Within r2SCAN0, SrAg2GeS4 (I222, No. 23) is found to have a unit cell volume (16 atoms) of 360.4 Å³.
Within PBE, tantalum phosphide (P-6m2, No. 187) is found to have a unit cell volume (2 atoms) of 31.77 Å³.
Within LDA, NaYIn2I6 (R3) is found to have a unit cell volume (hexagonal axes, Z = 3) of 1156 Å³ and a volume per atom of 38.54 Å³.
TaNb2Mo5 (I4/mmm, No. 139) was studied in PET-OMat-S (machine-learned potential), where its unit cell volume equals 265.9 Å³, its number of formula units Z equals 2 and its volume per atom equals 16.62 Å³.
TaNbCP (P-6m2) was studied in SevenNet-l3i5 (machine-learned potential), where its unit cell volume (Z = 1) equals 67.46 Å³ and its volume per atom equals 16.86 Å³.
Within r2SCAN, VRhPt2 (Ama2, No. 40) is found to have a unit cell volume (Z = 4) of 228.6 Å³.
Within optB86b-vdW, monoclinic indium monoselenide is found to have a unit cell volume of 211.6 Å³ and a number of atoms in the cell of 8.
Within r2SCAN, Ti5CrRh4 (P4/mmm, No. 123) is found to have a unit cell volume of 145.5 Å³, a number of atoms in the cell of 10 and a volume per atom of 14.55 Å³.
Within PBEsol, MnPtCo3Ni3 (Amm2) is found to have a unit cell volume (Z = 2) of 181.4 Å³.
germanium dioxide (Pbcn, No. 60) was studied in HSE06, where its unit cell volume (36 atoms) equals 331.6 Å³.
Within r2SCAN, CsRb2Au3Bi2 (R-3m) is found to have a unit cell volume (hexagonal axes, 24 atoms) of 852.2 Å³ and a volume per atom of 35.51 Å³.
W2Se3S (Cm, No. 8) was studied in GFN1-xTB (tight binding), where its unit cell volume equals 438.1 Å³ and its number of formula units Z equals 4.
ruthenium (R-3m, No. 166) was studied in PBEsol, where its unit cell volume (hexagonal axes, 9 atoms) equals 120.2 Å³.
Within PBEsol, TiMoC (I-4m2, No. 119) is found to have a unit cell volume (12 atoms) of 151.6 Å³.
Within r2SCAN, K16Na16ZrO3(TeO3)15 (P3, No. 143) is found to have a unit cell volume (Z = 1) of 1697 Å³.
Within r2SCAN, B2 FeCo (Pm-3m) is found to have a unit cell volume (Z = 1) of 22.86 Å³.
Cd2SSe (Cccm, No. 66) was studied in SevenNet-0 (machine-learned potential), where its unit cell volume equals 714.0 Å³ and its number of formula units Z equals 8.
HfNb2O4 (I4_1/amd, No. 141) was studied in PBEsol, where its unit cell volume equals 304.7 Å³, its number of formula units Z equals 4 and its volume per atom equals 10.88 Å³.
Zr3CoIn (C2/m, No. 12) was studied in r2SCAN, where its unit cell volume equals 408.6 Å³ and its number of formula units Z equals 4.
δ-AuSn (P63/mmc) was studied in WC, where its unit cell volume (Z = 2) equals 90.89 Å³.
Within r2SCAN, RhPd2Al4 (Cmmm) is found to have a unit cell volume of 212.4 Å³ and a number of atoms in the cell of 14.
Within SevenNet-0 (machine-learned potential), Ti2TaSi2 (P4/mbm, No. 127) is found to have a unit cell volume of 153.7 Å³ and a number of atoms in the cell of 10.
In2PAs (P1) was studied in GFN1-xTB (tight binding), where its unit cell volume (8 atoms) equals 218.0 Å³ and its volume per atom equals 27.25 Å³.
Within r2SCAN, BaZn2O3 (Immm, No. 71) is found to have a unit cell volume of 160.7 Å³ and a number of formula units Z of 2.